DFT results

MoPt4 (I4/m) (+2.4% biaxial strain in the (001) plane) was studied in PET-MAD-S 1.6 (machine-learned potential), where its volume equals 15.5 Å3/atom.